| Compound | Space group | Case | Theory | Result |
|---|---|---|---|---|
| MnZn6 intermetallic | Fm-3m, No. 225 | - | r2SCAN | per-atom electron population of the occupied Mn(3d) states 6.1; normalized first moment of the occupied Mn 3d projected density of states about EF -2.53 eV; per-atom electron population of the occupied Zn(3d) states 10; normalized first moment of the occupied Zn 3d projected density of states about EF -7.71 eV |
| Au3In | Pmmn | -1.5% biaxial strain in the (001) plane | MACE-MPA-0 (machine-learned potential) | frequency of the lowest Γ-point optical mode (negative values denote imaginary frequencies) 32.54 1/cm |